First-principles data

We ran PBEsol on the (100) surface of Ta5VC6 (C2/m, No. 12) (d_slab = 19.8 Å) and found that its workfunction is 3.7 eV. We ran r2SCAN on the (13-1) surface of Mo2N3 (C2/m, No. 12) and found that its workfunction is 4.4 eV. We ran r2SCAN on the (001) surface of YAlSi (Cmcm) and found that its workfunction is 4.0 eV. We ran r2SCAN on the (103) surface of BaIr2Sn2 (I4/mmm, No. 139) and found that its workfunction is 3.8 eV.